Compound, Space group, Functional, Average distance from the In site to its 6 nearest neighbors [Å]
In4Sb2STe8, C2/m, r2SCAN+rVV10, 2.938